Calculated properties

formula; space group; method; reflectivity (450 nm) [%]; reflectivity (550 nm) [%]; reflectivity (633 nm) [%]; reflectivity (650 nm) [%]
Y2HfRh5Ga2; P4/mbm; r2SCAN; 37; 49; 54; 55